Calculated properties

BEEF-vdW predicts that AlGa$_2$In$_2$N$_5$ [R3m] has a CBM effective mass of 0.08 m₀.

r2SCAN+rVV10 predicts that NaRuBr6 [P42/m] has a CBM effective mass of 4.60 m₀.

r2SCAN+U predicts that ZnNiMoO$_9$P$_2$ [Pnma] has a CBM effective mass of 16.00 m₀.

DFT (r2SCAN) predicts that Sr$_3$IO$_6$ [R$\bar{3}$] has a CBM effective mass of 1.30 m₀.

r2SCAN+rVV10 predicts that DyCsGeI$_6$ [P312] has a CBM effective mass of 3.30 m₀.

r2SCAN+rVV10 predicts that SrK$_2$Br$_2$Cl$_2$ [C2/m] has a CBM effective mass of 0.40 m₀.

r2SCAN+rVV10 predicts that MnYFrSe$_3$ [Cmcm] has a CBM effective mass of 2.30 m₀.

DFT-PBEsol predicts that Zn$_2$NaCsP$_2$ [P$\bar{3}$m1] has a CBM effective mass of 0.41 m₀.

rVV10 predicts that C$_{16}$H$_6$Cl$_2$N$_4$ [P2$_1$/c] (external pressure of 1 GPa) (remark: doubtful: the cell may not be fully relaxed) has a CBM effective mass of 1.92 m₀.

r2SCAN+rVV10 predicts that Cs$_2$SiBr$_6$ [Fm$\bar{3}$m] has a CBM effective mass of 0.47 m₀.

DFT-PBEsol predicts that Ba$_5$B$_3$O$_9$F [Cm] has a CBM effective mass of 0.56 m₀.

DFT (r2SCAN) predicts that Re$_3$K$_2$S$_6$ [C2/c] has a CBM effective mass of 2.00 m₀.